Simulation summary

Crystal	Space group	Method	Refractive index at long wavelengths	Electronic permittivity	Refractive index at 589 nm	Birefringence at long wavelengths	Birefringence at 589 nm	Onset of direct absorption at 1 per μm [eV]
CuS₃I	P1, no. 1	r²SCAN+rVV10 shifted to the HSE06 gap	2.50	6.26	2.77	0.382	0.525	2.65